Calculated properties

CrPd12Ga3 in P4/mmm | r2SCAN meta-GGA | average Bader volume per Cr atom 10.6 Å³ | average Bader volume per Pd atom 15.7 Å³ | average Bader volume per Ga atom 12.0 Å³
VRhGa2 in P4/mmm | r2SCAN meta-GGA | average Bader volume per V atom 12.4 Å³ | average Bader volume per Rh atom 16.6 Å³ | average Bader volume per Ga atom 13.7 Å³
HfZrSi in Fmmm | r2SCAN meta-GGA | average Bader volume per Hf atom 18.6 Å³ | average Bader volume per Zr atom 17.1 Å³ | average Bader volume per Si atom 21.1 Å³
MgSn2Te4 in C2/m | r2SCAN+rVV10 | average Bader volume per Mg atom 6.9 Å³ | average Bader volume per Sn atom 25.4 Å³ | average Bader volume per Te atom 39.7 Å³
Sr3Fe3SbSi2O14 in P321 | r2SCAN+U | average Bader volume per Sr atom 17.4 Å³ | average Bader volume per Fe atom 8.8 Å³ | average Bader volume per Sb atom 8.8 Å³ | average Bader volume per Si atom 2.9 Å³ | average Bader volume per O atom 15.5 Å³
CoRuO4 in I4_1md | r2SCAN+U | average Bader volume per Co atom 7.1 Å³ | average Bader volume per Ru atom 9.8 Å³ | average Bader volume per O atom 10.1 Å³
Cu2MnSnSe3S in Cm | r2SCAN meta-GGA | average Bader volume per Cu atom 15.0 Å³ | average Bader volume per Mn atom 15.1 Å³ | average Bader volume per Sn atom 21.1 Å³ | average Bader volume per Se atom 30.0 Å³ | average Bader volume per S atom 26.1 Å³
PtRhSe4 in P2/m | r2SCAN+rVV10 | average Bader volume per Pt atom 17.9 Å³ | average Bader volume per Rh atom 15.4 Å³ | average Bader volume per Se atom 21.5 Å³
YIr2Ge2 in P4/nmm | r2SCAN meta-GGA | average Bader volume per Y atom 15.0 Å³ | average Bader volume per Ir atom 22.4 Å³ | average Bader volume per Ge atom 14.4 Å³
CaPt2Al9 in I4_1/amd | r2SCAN meta-GGA | average Bader volume per Ca atom 14.5 Å³ | average Bader volume per Pt atom 35.4 Å³ | average Bader volume per Al atom 13.1 Å³
C14H9BrOS in P2_1 | r2SCAN+rVV10 | average Bader volume per C atom 10.1 Å³ | average Bader volume per H atom 6.1 Å³ | average Bader volume per O atom 14.6 Å³ | average Bader volume per S atom 25.9 Å³ | average Bader volume per Br atom 34.1 Å³
La2Pd3InGe4 in P-4m2 | r2SCAN meta-GGA | average Bader volume per La atom 22.2 Å³ | average Bader volume per Pd atom 20.7 Å³ | average Bader volume per In atom 20.2 Å³ | average Bader volume per Ge atom 19.2 Å³
RaEu2NiO5 in Immm | r2SCAN+U | average Bader volume per Ra atom 25.9 Å³ | average Bader volume per Eu atom 15.0 Å³ | average Bader volume per Ni atom 8.7 Å³ | average Bader volume per O atom 13.2 Å³
Ba3NiRu2O9 in P-3m1 | r2SCAN+U | average Bader volume per Ba atom 20.5 Å³ | average Bader volume per Ni atom 8.7 Å³ | average Bader volume per Ru atom 9.7 Å³ | average Bader volume per O atom 11.6 Å³
BaNi3Cu2 in P6/mmm | r2SCAN meta-GGA | average Bader volume per Ba atom 21.9 Å³ | average Bader volume per Ni atom 14.5 Å³ | average Bader volume per Cu atom 13.3 Å³
Na2OsO4 in P-62m | r2SCAN meta-GGA | average Bader volume per Na atom 8.0 Å³ | average Bader volume per Os atom 10.8 Å³ | average Bader volume per O atom 13.8 Å³
Ta4Pd3S16 in C2/m | r2SCAN+rVV10 | average Bader volume per Pd atom 14.0 Å³ | average Bader volume per Ta atom 11.5 Å³ | average Bader volume per S atom 22.5 Å³
NaHf2(AsO4)3 in R-3c | r2SCAN meta-GGA | average Bader volume per Na atom 9.8 Å³ | average Bader volume per Hf atom 9.9 Å³ | average Bader volume per As atom 7.7 Å³ | average Bader volume per O atom 17.7 Å³
Ta3Rh in Pm-3n | r2SCAN meta-GGA | average Bader volume per Ta atom 15.7 Å³ | average Bader volume per Rh atom 20.7 Å³
Pd3Au2Zn2 in R-3m | r2SCAN meta-GGA | average Bader volume per Pd atom 16.0 Å³ | average Bader volume per Au atom 20.7 Å³ | average Bader volume per Zn atom 11.8 Å³
CaNi5Sb3 in Cmcm | r2SCAN meta-GGA | average Bader volume per Ca atom 15.0 Å³ | average Bader volume per Ni atom 13.9 Å³ | average Bader volume per Sb atom 23.7 Å³
TiMnGa in P6_3/mmc | r2SCAN meta-GGA | average Bader volume per Ti atom 11.5 Å³ | average Bader volume per Mn atom 15.1 Å³ | average Bader volume per Ga atom 18.5 Å³
Cs2MnZr3O8 in R3m | r2SCAN+U | average Bader volume per Cs atom 35.9 Å³ | average Bader volume per Mn atom 11.2 Å³ | average Bader volume per Zr atom 10.4 Å³ | average Bader volume per O atom 16.6 Å³
Y2MgSn2 in P4/mbm | r2SCAN meta-GGA | average Bader volume per Y atom 18.8 Å³ | average Bader volume per Mg atom 12.8 Å³ | average Bader volume per Sn atom 40.9 Å³